First-principles data

Within r2SCAN+rVV10, amorphous silicon strontium barium oxide (Si0.58Sr0.35Ba0.07O1.58) (remark: a learned potential made the glass) is found to have a vibrational entropy at room temperature of 2.32 k_B per atom and a ZPVE of 84.5 meV atom⁻¹.